Compound, Theory, Remark, Result
Ag(111)/MnS(100) interface, r2SCAN+rVV10, this method failed a lab check: work of separation, work of interfacial separation 0.88 J/m²
Cr2AlC(10-10)/BaBiO3(010) interface, r2SCAN+rVV10, this method failed a lab check: work of separation, work of interfacial separation 2.26 J/m²
TaC(100)/BaCu2O2(112) interface, r2SCAN+rVV10, this method failed a lab check: work of separation, work of interfacial separation 1.66 J/m²
hexagonal MoS2(0001)/BaBr2(001) interface, r2SCAN+rVV10, -, work of interfacial separation 0.271 J/m²; shortest interfacial contact distance 3.31 Å; interfacial dipole -0.145 eV
TiB(101)/BaI2(001) interface, r2SCAN+rVV10, this method failed a lab check: work of separation, work of interfacial separation 0.81 J/m²
interface between W(110) and Mo-terminated Mo3Si(110) (A15 type), r2SCAN+rVV10, -, work of separation (WoS) 5.17 J/m²; work of adhesion (capped at twice the metal surface energy) 5.17 J/m²; contact angle (CA) 71 degrees; interfacial separation 1.92 Å
YP(100)/SnF4(001) interface, r2SCAN+rVV10, this method failed a lab check: work of separation, work of interfacial separation 0.961 J/m²
interface between Al3Sc(111) and Al-terminated Ti3AlC2(0001) (312 MAX type), r2SCAN+rVV10, -, work of separation (WoS) 2.35 J/m²; work of adhesion (capped at twice the metal surface energy) 2.35 J/m²; contact angle (CA) 55.7 degrees; interfacial separation 2.39 Å
R-3m NaTmS2(10-14) on P42/mnm SnO2(100), r2SCAN+rVV10, -, work of interfacial separation 0.640 J/m²; shortest interfacial contact distance 2.30 Å; interfacial dipole -0.989 eV
interface between Cd(0001) and Ti-terminated Ti2GaC(0001) (211 MAX type), r2SCAN+rVV10, -, work of separation (WoS) 3.10 J/m²; work of adhesion (capped at twice the metal surface energy) 0.92 J/m²; contact angle (CA) 0 degrees; interfacial separation 2.42 Å
C2/c LaNbO4(110) on R-3 TiNb3O6(11-20), r2SCAN+rVV10, -, work of interfacial separation 0.95 J/m²; shortest interfacial contact distance 2.15 Å; interfacial dipole -1.38 eV
Fm-3m CeO2(111) on P63/mmc BN(0001), r2SCAN+rVV10, -, work of interfacial separation 0.36 J/m²; shortest interfacial contact distance 1.56 Å; interfacial dipole -0.67 eV
interface between Sc(0001) and ZrSiO4(100) (zircon type), r2SCAN+rVV10, this method failed its lab check, work of separation (WoS) 1.96 J/m²; work of adhesion (capped at twice the metal surface energy) 1.96 J/m²; contact angle (CA) 72 degrees
interface between Rh(001) and TiO2-terminated SrTiO3(001) (cubic perovskite type), r2SCAN+rVV10, this method failed a lab check: a work of adhesion's change between two substrates, work of separation (WoS) 1.79 J/m²; work of adhesion (capped at twice the metal surface energy) 1.79 J/m²; contact angle (CA) 115 degrees
TaIr3(100)/YGe3(010) interface, r2SCAN+rVV10, -, work of interfacial separation 4.98 J/m²; shortest interfacial contact distance 2.63 Å; contact potential difference 0.46 eV
NaF(100)/Ar(100) interface, r2SCAN+rVV10, -, work of interfacial separation 0.0854 J/m²; shortest interfacial contact distance 3.38 Å; interfacial dipole 0.0967 eV